First-principles data

Cu3Pt2Co2 in C2/m was studied in GGA-PBEsol (remark: another spin order may be lower), where its net magnetic moment equals 3.79 μB/formula unit.
FeBaO4 in Pnma was studied in r²SCAN, where its net magnetic moment equals 0.00 μB/formula unit.
Within HSE, Sr2Sn in Pnma is found to have a net magnetic moment of 0.00 μB/formula unit.
CoFeSi2 in P21 was studied in r²SCAN, where its net magnetic moment equals 1.05 μB/formula unit.
Within WC, lacunar spinel AlV4S8 in F-43m is found to have a net magnetic moment of 4.34 μB/formula unit.
Within BLYP, Mn2SSe in R-3m is found to have a net magnetic moment of 0.00 μB/formula unit.
Within r²SCAN, LaSc2Zn in P4/mmm is found to have a net magnetic moment of 0.00 μB/formula unit.
CrS2 in I-42d was studied in HSE, where its net magnetic moment equals 2.00 μB/formula unit.